Computed values

BEEF-vdW run on Gd₂Ge₂O₇ (P4₁2₁2) finished: net magnetic moment μ = 0.00 μB/atom
HSE06+D3(BJ) run on MgCd2Cl6 (C2/m) finished: bulk elastic modulus = 24 GPa